Simulation summary

Calculations on InPtYb [P-62m] with r²SCAN yield a mean Bader basin volume (Yb) of 16.0 Å³, a mean Bader basin volume (Pt) of 27.8 Å³ and a mean Bader basin volume (In) of 21.1 Å³.